Calculated properties

Task: estimate the WC result for Zr3Rh2Pt (space group P4/mmm).
Answer: volume 17.7 Å³ per atom

Task: estimate the HSE06 result for the (11-20) facet of Ba3SrBiO6 (space group R-3) (terminated by Ba2O over O, from the bulk band edges).
Answer: surface electron affinity 1.25 eV

Task: estimate the r2SCAN result for ScCoBi (space group F-43m).
Answer: largest spin moment within a sphere 1.11 μB

Task: estimate the r2SCAN result for Co2PtS4 (space group Fd-3m).
Answer: field gradient's asymmetry (S) 0.00, quadrupole coupling size (S) 8.46 MHz and highest NQR line (S) 4.23 MHz

Q: What does r2SCAN give for CaRhSn2 (space group Cmcm)?
A: The plasma energy (a) is 4.9 eV, the plasma energy (b) is 3.6 eV and the plasma energy (c) is 4.0 eV.

Q: What does r2SCAN give for GdY3O6 (space group C2) (temp. 600 K)?
A: The frequency below which heat is carried in 100 nm grains (50%) is 63 cm-1 and the frequency below which heat is carried in 100 nm grains (90%) is 139 cm-1.

Q: What does r²SCAN+rVV10 give for Au4S (space group Pm)?
A: The density is 13.82 g/cm³, the energy above competing phases is 40 meV/atom, the cohesive energy is 3.66 eV/atom and the states at Fermi level is 0.20 per eV per atom.

Q: What does LDA give for Ta-site Sn in M-type YTaO4 (1 out of 4) (remark: doubtful: it includes the strain energy of another functional's geometry)?
A: The substitution energy is 6.76 eV.

Q: What does r2SCAN give for La3Co7Al2 (space group R-3m)?
A: The nearest neighbours (Co–Al) is 2.45 Å, the nearest neighbours (Co–Co) is 2.50 Å, the nearest neighbours (La–Co) is 3.00 Å and the nearest neighbours (La–Al) is 3.08 Å.

Task: estimate the r²SCAN+SOC result for the (110) surface of CaLa4Zn5 (space group P4/mmm) (10.4 Å film) (remark: doubtful: it includes the strain energy of another functional's geometry).
Answer: surface energy 0.80 J/m²

Task: estimate the Boltzmann equation in r²SCAN+rVV10, with In's mass set to 204.4 result for In3AsSe3 (space group Cm) (temperature: 300, mass of: In, mass: 204.4).
Answer: mean lattice thermal conductivity at 300 K by the Boltzmann equation in r2SCAN, with one element's mass changed 2.21 W/(m K), lattice thermal conductivity in its best direction at 300 K by the Boltzmann equation in r2SCAN, with one element's mass changed 3.14 W/(m K), lattice thermal conductivity in its worst direction at 300 K by the Boltzmann equation in r2SCAN, with one element's mass changed 1.46 W/(m K), ratio of the best direction's lattice thermal conductivity to the worst's at 300 K by the Boltzmann equation in r2SCAN, with one element's mass changed 2.15, mean lattice thermal conductivity with one isotope of each element at 300 K by the Boltzmann equation in r2SCAN, with one element's mass changed 2.23 W/(m K) and mean width of the phonons, as a share of their frequency, at 300 K by the Boltzmann equation in r2SCAN, with one element's mass changed 1.70 %

Q: What does r²SCAN with HSE06 band edges give for Ge-site Al in stannite-type Cu2HgGeS4 (at the allowed chemical potentials that minimize its formation energy)?
A: The formation energy with Fermi level at valence band top (charge 0) is 0.96 eV and the formation energy with Fermi level at valence band top (charge -1) is 0.99 eV.